Simulation summary

Q: What does PBEsol+DMFT at 600 K with a fixed double counting give for titanium silicocarbide MAX phase (Ti3SiC2)?
A: The magnetic ions' share of the states at the poorer edge of the gap by DMFT, taken as 0 if there is no gap or a wide band sets it is 0.00 % and the electronic heat capacity coefficient by DMFT is 6.72 mJ/(mol K²).
In experiments on it, the Sommerfeld coefficient is 6.42 mJ/(mol K²) (MAX phase, low-temperature heat capacity).

Q: What does DFT (r2SCAN) give for Dy6Ni2Ga (space group Immm)?
A: The energy above hull is 4 meV/atom, the states at Fermi level is 0.82 per eV per atom, the unenhanced Sommerfeld coefficient is 17.37 mJ/(mol K²) and the density is 8.88 g/cm³.

Task: estimate the DFT (r2SCAN) result for Nb3BP (space group #63).
Answer: energy above hull 99 meV/atom, cohesive energy 6.58 eV/atom, states at Fermi level 0.46 per eV per atom, unenhanced Sommerfeld coefficient 5.40 mJ/(mol K²) and density 7.30 g/cm³

Task: estimate the PBEsol+DMFT result for Lu3PdNi2 (space group #123).
Answer: electronic heat capacity coefficient γ 8.814 mJ/(mol K²)

Task: estimate the DFT (r2SCAN) result for La2ZnAl (space group #123).
Answer: energy above hull 43 meV/atom, cohesive energy 3.59 eV/atom, states at Fermi level 0.96 per eV per atom, unenhanced Sommerfeld coefficient 9.08 mJ/(mol K²) and density 5.66 g/cm³

Task: estimate the DFT (r2SCAN) result for La2NiPdAs2 (space group #187).
Answer: energy above hull 48 meV/atom, cohesive energy 4.99 eV/atom, states at Fermi level 0.22 per eV per atom, unenhanced Sommerfeld coefficient 3.06 mJ/(mol K²) and density 7.60 g/cm³

Task: estimate the r²SCAN+rVV10 result for Sr2LaInN (space group #123).
Answer: energy above hull 59 meV/atom, cohesive energy 3.95 eV/atom, states at Fermi level 0.34 per eV per atom, unenhanced Sommerfeld coefficient 4.05 mJ/(mol K²) and density 5.20 g/cm³

Q: What does PBEsol+DMFT give for V3N (space group #182)?
A: The electronic heat capacity coefficient γ is 17.692 mJ/(mol K²).

Task: estimate the DFT-PBEsol result for TaS (space group P-6m2).
Answer: lowest optical phonon at the zone centre (negative if imaginary) 347.9 cm⁻¹, mean linear thermal expansion coefficient at 300 K 8.161 10⁻⁶/K, mean Grüneisen parameter at 300 K 2.105, heat capacity at constant pressure at 300 K 45.90 J/(mol K) and entropy at 298.15 K 57.30 J/(mol K)

Task: estimate the a learned potential, harmonic, at constant volume, without any electrons' part, on a structure that the potential relaxed and DFT didn't result for Y3Se4 (space group Cmmm).
Answer: harmonic heat capacity at 298 K by a learned potential 166.6 J/(mol K)

Q: What does r²SCAN, harmonic, at constant volume give for Lu2IrO6 (space group #136)?
A: The harmonic heat capacity at 298 K by r2SCAN is 174.6 J/(mol K).

Q: What does PBEsol+DMFT give for Ti6O (space group #162) (+2% uniaxial strain parallel to [0001])?
A: The electronic heat capacity coefficient γ is 14.539 mJ/(mol K²).

Q: What does DFT (r2SCAN) give for Sr2Cu4GaGe3 (space group #115)?
A: The energy above hull is 45 meV/atom, the cohesive energy is 3.73 eV/atom, the states at Fermi level is 0.40 per eV per atom, the unenhanced Sommerfeld coefficient is 9.4 mJ/(mol K²) and the density is 6.49 g/cm³.

Task: estimate the DFT (r2SCAN) result for Ca2Ni3GaGe4 (space group #115).
Answer: energy above hull 36 meV/atom, cohesive energy 4.16 eV/atom, states at Fermi level 0.40 per eV per atom, unenhanced Sommerfeld coefficient 9.4 mJ/(mol K²) and density 6.12 g/cm³

Task: estimate the DFT (r2SCAN) result for full-Heusler Ru2TiSi.
Answer: volume at 300 K 13.33 Å³/atom, density at 300 K 8.66 g/cm³, static bulk modulus 266 GPa, bulk modulus at 0 K 262 GPa, bulk modulus at 300 K 258 GPa and heat capacity at constant pressure at 300 K 89.2 J/(mol K)

Task: estimate the DFT (r2SCAN) result for Ba3Pd2Cu (space group #62).
Answer: energy above hull 26 meV/atom, cohesive energy 3.43 eV/atom, states at Fermi level 0.65 per eV per atom, unenhanced Sommerfeld coefficient 9.18 mJ/(mol K²) and density 6.07 g/cm³